## Hf2NbMn9 (space group R-3m)
r²SCAN results
net magnetic moment: 0.0 μB/atom

## BiMoF6 (space group R-3)
r2SCAN+U results
bulk modulus: 16 GPa

## C13H10ClNO2 (space group P-1)
r2SCAN+rVV10 results
quadrupole coupling size (Cl): 68.4 MHz
highest NQR line (Cl): 34.2 MHz

## C14H18Cl3NO2S (space group P21)
r2SCAN+rVV10 results
nearest neighbours (C–H): 1.08 Å
nearest neighbours (C–O): 1.22 Å
nearest neighbours (C–N): 1.35 Å
nearest neighbours (C–C): 1.39 Å
nearest neighbours (N–S): 1.64 Å
nearest neighbours (C–Cl): 1.76 Å

## In2AlCrO6 (space group R3, No. 146)
r2SCAN+U results
electron mass (in the ab plane): 0.35 m_e
electron mass (along c): 0.37 m_e

## WRhPdPt (space group P4mm)
r²SCAN results
plasma frequency: 6.83 eV
rms Fermi velocity: 6.10 ×10⁵ m/s
resistivity times mean free path: 6.65 ×10⁻¹⁶ Ω m²
lowest plasma frequency: 4.31 eV
highest plasma frequency: 7.79 eV
resistivity times mean free path along best axis: 5.19 ×10⁻¹⁶ Ω m²

## Hf2BTe (space group R-3m, No. 166)
r²SCAN results
electrons per atom (filled shells, Te 5p): 4.4
band centre from the Fermi level (filled shells, Te 5p): -3.94 eV

## In4Al2N3P3 (space group C222)
PBEsol results
elastic Debye temperature: 368.3 K